Task: estimate the r2SCAN+rVV10 result for orthorhombic PbNiO$_3$ in Pnma.
Answer: cell volume V (20 atoms) 220.6 Å³

Q: What does DFT-LDA give for rhombohedral Ba$_4$N$_2$HBr in R-3m?
A: The unit cell volume (hexagonal axes) is 592.4 Å³ and the number of formula units Z is 3.

Task: estimate the BLYP result for BaTiPb2O6 in P4mm.
Answer: cell volume (10 atoms) 164.5 Å³

Q: What does DFT (PBE) give for tetragonal HfZr$_3$N$_4$ in P4/mmm?
A: The conventional cell volume (8 atoms) is 96.10 Å³ and the volume per atom is 12.01 Å³.

Q: What does r2SCAN+rVV10 give for triclinic CsK$_2$As$_7$ in P-1?
A: The unit-cell volume (20 atoms) is 713.8 Å³.

Task: estimate the DFT (PBEsol) result for ZnGa2Se2 in R-3m.
Answer: volume of the unit cell (hexagonal axes) 379.1 Å³, number of formula units Z 3 and volume per atom 25.27 Å³

Task: estimate the r2SCAN+rVV10 result for orthorhombic K$_2$BaSrAs$_2$ in Pmn2$_1$.
Answer: unit-cell volume (12 atoms) 418.4 Å³

Q: What does r2SCAN meta-GGA give for orthorhombic Zr$_3$SiC in Cmcm?
A: The conventional cell volume is 345.2 Å³ and the number of atoms in the cell is 20.